Calculated properties

Formula  Symmetry  Case  Functional  Result
rhombohedral RbLuO2(0001)/rhombohedral CrGeTe3(0001) interface  -  -  r2SCAN+rVV10  work per unit area to separate the interface into two free surfaces 0.382 J m-2; shortest interatomic distance across the interface 3.78 Å; interface dipole potential -3.32 eV
Cr4MnZnS8  F-43m, #216  -  r2SCAN  Curie point T_c 59 K; magnetic transition temperature (MFA) 138 K; paramagnetic Curie temperature θ_p 55 K; total magnon bandwidth W_mag 43 meV; spin-wave stiffness coefficient 44 meV Å²; A_exch 0.48 pJ/m
HfScSb  I4/mmm, #139  -  r2SCAN  N(E_F) 0.92 per eV per atom
CaLa2Ru  R-3m  -  BLYP  DOS within ~0.2 eV of E_F 0.739 states/eV per atom; mean Fermi velocity ⟨v_F⟩ 2.711 10⁵ m/s
NiAs-type nickel(II) telluride  -  -  r2SCAN  electric field gradient V_zz at Ni -1.69 ×10²¹ V/m²; (V_xx − V_yy)/V_zz at the Ni site 0.00; magnitude of C_Q(Ni) 6.64 MHz; frequency of the uppermost Ni NQR line 3.32 MHz; electric field gradient V_zz at Te 1.44 ×10²¹ V/m²; (V_xx − V_yy)/V_zz at the Te site 0.00
AlCaSiH  P3m1, #156  300 K  r2SCAN  ω at 50% κ_ph accumulation 106 cm-1; ω at 90% κ_ph accumulation 202 cm-1
V4SiC2S  P-6m2, #187  -  r2SCAN  free-carrier plasma energy without interband screening 3.85 eV; minimum unscreened plasma energy over polarizations 3.51 eV; position of the lowest plasmon resonance 22.73 eV; plasmonic figure of merit −ε′/ε″ at 633 nm 0.22; solar absorptance at zero transmittance 41 %; light transmittance τ_v of a 10 nm layer 28 %
LiBi2PtO6  P21/c  -  r2SCAN  resistivity–mean free path product along the worst axis 60.3 ×10⁻¹⁶ Ω m²; current spin polarisation P -21 %
Zr8Hf  I4/mmm, #139  -  r2SCAN  mean Bader effective charge Q_B of Hf -0.66 e; mean Bader effective charge Q_B of Zr 0.08 e
calcium astatide (CaAt2)  P-3m1, #164  biaxially strained by +3% in the (0001) plane, cell otherwise fixed  MS1  average electron effective mass 0.24 mₑ
CuBa2IO6  I4/mmm, #139  -  r2SCAN  interband contribution to ε_2 at 0.5 eV 7.1; interband contribution to ε_2 at 0.75 eV 4.5; interband contribution to ε_2 at 1 eV 3.6; interband contribution to ε_2 at 1.25 eV 3.6; interband contribution to ε_2 at 1.5 eV 4.4; interband contribution to ε_2 at 2 eV 4.5
Au4Ag3Cu2  C2/m, #12  -  r2SCAN  shortest Cu–Au distance 2.76 Å; Ag–Ag nearest-neighbor distance 2.79 Å; shortest Ag–Au distance 2.80 Å
cubic scandium oxide  Ia-3, #206  Zr(Sc)-H(i) associate  PBE0  E_b for Zr(Sc)⁺ + H(i)⁺ -> (Zr(Sc)-H(i))²⁺ (energy cost of separating the pair) -0.21 eV; E_b for Zr(Sc)⁺ + H(i)⁻ -> (Zr(Sc)-H(i))⁰ (energy cost of separating the pair) 0.47 eV; E_b for Zr(Sc)⁻ + H(i)⁻ -> (Zr(Sc)-H(i))²⁻ (energy cost of separating the pair) -0.06 eV
copper(I) tetrabromoaluminate (CuAlBr4)  I-4, #82  -  HSE06  lowest ω_opt(Γ) (< 0 if imaginary) 36.29 cm-1
La5NiRe3O16  P-1  -  r2SCAN+U  m_h* at 15° from [1−10] 3.7 mₑ; valence-band hole effective mass at an angle of 15° to c 5.2 mₑ
CaSr3F8  I4/mmm, #139  p-type carriers  HSE06 + SOC  Seebeck coefficient (1e+18 cm⁻³ doping, 900 K) 956 μV/K; Seebeck coefficient (1e+19 cm⁻³ doping, 900 K) 758 μV/K; Seebeck coefficient (1e+20 cm⁻³ doping, 900 K) 560 μV/K; Seebeck coefficient (1e+21 cm⁻³ doping, 900 K) 362 μV/K